crystal  space group  method  result
GaSc4N5  R-3m  PBEsol  volume of the unit cell (hexagonal axes) 323.6 Å³; number of atoms in the cell 30
TaCr2  P6_3/mmc  PBEsol  volume of the conventional unit cell (12 atoms) 161.5 Å³; volume per atom 13.46 Å³
SiGe  Pmma  GFN1-xTB (tight binding)  cell volume V 184.3 Å³; number of atoms in the cell 8; volume per atom 23.03 Å³
auricupride (AuCu3)  -  PBEsol  cell volume 51.10 Å³; number of atoms in the cell 4
YSO  Cm  MACE-MPA-0 (machine-learned potential)  unit cell volume 222.2 Å³; number of formula units Z 4
Pd2Ga  C2/m  BEEF-vdW  conventional cell volume (12 atoms) 186.0 Å³
Y2Ge3N4  Imm2  r²SCAN  unit-cell volume (Z = 2) 260.1 Å³
MnAgGa2  P4/mmm  MACE-MPA-0 (machine-learned potential)  unit cell volume 61.46 Å³; number of formula units Z 1
PtAu2Zn3  P4/mmm  HISS  unit cell volume 91.44 Å³; number of formula units Z 1; volume per atom 15.24 Å³
Rb2NaBaF6  Fm-3m  PET-MAD-S 1.6 (machine-learned potential)  unit cell volume (40 atoms) 813.0 Å³
GaAlBAs3  P3m1  PET-MAD-S 1.6 (machine-learned potential)  unit-cell volume (12 atoms) 237.0 Å³
AlN  -  LDA  unit cell volume (Z = 2) 40.89 Å³